DFT results

At the GGA-PBEsol level, hexagonal W₂Ru₃Pt₃ (#187) shows a unit cell volume (8 atoms) of 115.0 Å³ and a volume per atom of 14.37 Å³.
At the r²SCAN level, cubic TiTaMoAl (#216) shows a unit cell volume of 261.0 Å³, a number of formula units Z of 4 and a volume per atom of 16.31 Å³.